Computed values

formula, theory, remark, Schottky barrier Φ_n [eV], Schottky barrier Φ_p [eV]
tetragonal TaMoN(001) contact to orthorhombic Sr₃GeO(010), r2SCAN+rVV10 with HSE06 band edges, this method failed a lab check: a barrier's change between two metals on one substrate, 0.65, 0.01